Computed values

beta-Dy₂B₄O₉ by HSE06 (remark: 4f moments left out) -> net moment per formula unit 0.00 μB
Ni2BH (I4/mcm) by r²SCAN -> magnetic moment 0.00 μB per formula unit
Ba₃Lu₂O₅Cl₂ (I4/mmm, #139) by HSE06 -> total spin moment 0.00 μB/formula unit
C₂₈H₁₈Br₄CuF₂N₂O₂ (C2, #5) by r2SCAN+rVV10 -> total magnetic moment 1.00 μB/formula unit
Cu2ZnSnS4 (Pmn21) by HSE06 -> net magnetic moment 0.00 μB/formula unit
iron(III) tantalate (F222, #22) by r2SCAN+rVV10 -> total spin moment per formula unit 0.00 μB
GaGe₂Bi (R3m, #160) by r²SCAN -> magnetic moment 0.00 μB per formula unit
LiCr(TeO₃)₂ (P3, #143) by r2SCANh -> net magnetic moment 0.00 μB per formula unit
MgRhCo₂C (P4/mmm, #123) by PBEsol+SOC (remark: other calculations of this phase find no net moment) -> total spin moment 1.00 μB/formula unit
CeTiGe₂ (P4/mmm, #123) by r²SCAN -> total spin moment 0.00 μB/formula unit
Li₂Ag₄Ca₃Mg₃F₁₈ (P4/mmm, #123) by r2SCAN+rVV10 -> total spin moment 0.00 μB/formula unit
SrNiH₃ (Pm3̄m, #221) by r²SCAN -> magnetic moment per formula unit 0.00 μB
LiInMn₂Sn₂ (Imma, #74) by HSE12s (remark: another spin order may be lower) -> magnetic moment per formula unit 8.79 μB
C14 HfMn₂ by PBE -> net magnetic moment 1.17 μB/formula unit
Li₂MnVF₇ (Imma, #74) by PBE+U (remark: another spin order may be lower) -> total magnetic moment 3.00 μB/formula unit
Pt₂CdZn (I4/mmm, #139) by r²SCAN -> net magnetic moment 0.00 μB/formula unit
Cs2Bi2Ga2O7 (P-3m1) by r²SCAN -> magnetic moment 0.00 μB/formula unit
Th(BH₄)₃ (Fm3̄c, #226) by r²SCAN -> total magnetic moment per formula unit 0.91 μB
PdCuAsO (P4/nmm, #129) by r²SCAN -> net moment 0.00 μB/formula unit
HgBe3Te4 (P63mc) by r2SCAN+rVV10 -> magnetic moment per formula unit 0.00 μB
anti-NiAs-type chromium monohydride by optB86b-vdW -> total spin moment 0.00 μB per formula unit
AuFeClBr₃ (P1, #1) by HSE06+D3 -> total spin moment 0.00 μB/formula unit
BiP₅ (P2₁/m, #11) by r2SCAN+rVV10 -> magnetic moment 0.00 μB/formula unit
vanadium ditelluride (P6₃mc, #186) by rev-vdW-DF2 (remark: another spin order may be lower) -> magnetic moment 0.77 μB per formula unit